ScTa4Mn5 in P4/mmm
functional: r2SCAN
real dielectric function ε1(633 nm): 7.0
imaginary part of the dielectric constant at a wavelength of 633 nm: 28

BaBiSe2F in P4/nmm
functional: HSE06+SOC
intrinsic thermopower at 300 K: -422 uV/K
intrinsic thermopower at 600 K: -273 uV/K
intrinsic thermopower at 900 K: -228 uV/K

C12H7LaN2O7 in Cc
functional: r2SCAN+rVV10 shifted to the HSE06 gap
n at 589 nm along the indicatrix axis 12° from the crystallographic c axis: 1.63
n(589 nm) at 33° from the a axis: 2.15
refractive index along the b axis at 589 nm: 2.28

Zr-Pd-Cu-In compound Zr2PdCu3In2 in P-4m2
functional: r2SCAN
5s orbital population per In atom (occupied states): 1.2
barycentre of the filled part of the In 5s band referenced to the Fermi energy: -6.76 eV
5p orbital population per In atom (occupied states): 2.7
barycentre of the filled part of the In 5p band referenced to the Fermi energy: -3.24 eV

cobalt iron silicide Co2FeSi in P4/mmm
functional: PBEsol
electron-phonon mass enhancement parameter λ of minority-spin carriers: 0.40
minority-spin transport electron-phonon coupling constant: 0.40

silicon(IV) sulfide in P21/c
functional: ensemble Monte Carlo (on r2SCAN's valleys corrected by HSE06)
relative decrease in electron velocity between the peak-velocity field and twice that field: 12 %
electron peak velocity v_peak: 1.00 10⁷ cm/s
applied field needed to bring electrons to 90% of their highest drift velocity: 110 kV/cm
Monte Carlo electron mobility along the field: 170 cm² V⁻¹ s⁻¹
electron ⟨E⟩ at 100 kV/cm: 0.068 eV
electron ⟨v⟩ over the first 50 nm travelled at F = 100 kV/cm: 0.833 10⁷ cm/s

lutetium trichloride in R-3
functional: HSE06
computed Eg (direct): 6.58 eV
computed band gap with SOC: 6.26 eV

Dy3ONS2 in C2/m
functional: r2SCAN
volume: 19.3 Å^3/atom

MgCdTeSe in R3m, holes
functional: HSE06+SOC
max. power factor/τ (T = 300 K): 5.7 ×10¹⁰ W/(m K² s)
max. power factor/τ (T = 600 K): 12 ×10¹⁰ W/(m K² s)
max. power factor/τ (T = 900 K): 17 ×10¹⁰ W/(m K² s)

sodium manganese orthosilicate in Pc, 600 K
functional: r2SCAN+U
median mean free path of heat-carrying phonons: 20 nm
v_median of heat-carrying phonons: 3.2 km s⁻¹
median phonon scattering time for heat-carrying modes: 5.1 ps

strontium bismuth aluminum oxide SrBi2Al2O7 in R32, 300 K
functional: r2SCAN
upper cut-off frequency enclosing 50% of the integrated spectral thermal conductivity κ(ω) for 100 nm grains: 55 cm^-1

Ag3SF in R3
functional: r2SCAN
K/μ: 4.66
speed of longitudinal sound waves: 3.13 km s⁻¹
transverse speed of sound: 1.28 km s⁻¹
average elastic wave velocity vm: 1.45 km s⁻¹
Debye temperature (ΘD): 160 K
minimum lattice thermal conductivity κ_min: 0.44 W m-1 K-1

Hf-Ti-Rh compound Hf5TiRh4 in P4/mmm
functional: r2SCAN
bulk modulus: 166 GPa

KBaNpS4 in I4mm
functional: r2SCAN+rVV10
electron eff. mass (ab plane): 3.7 m₀
me*[001]: 37 m₀

Rb2TaCl4F2 in C2/m
functional: r2SCAN+rVV10
ΔE_hull: 14 meV atom⁻¹
E_coh: 4.35 eV/atom
ρ: 3.89 g/cm3
energy of formation including the spin-orbit interaction: -2.459 eV/atom

potassium sodium copper bromide KNa2CuBr4 in Cmcm
functional: r2SCAN+rVV10
3p orbital population per K atom (occupied states): 6.0
barycentre of the filled part of the K 3p band referenced to the valence band edge Ev: -13.67 eV
3d orbital population per Cu atom (occupied states): 9.9
barycentre of the filled part of the Cu 3d band referenced to the valence band edge Ev: -0.67 eV
4p orbital population per Br atom (occupied states): 5.7
barycentre of the filled part of the Br 4p band referenced to the valence band edge Ev: -3.01 eV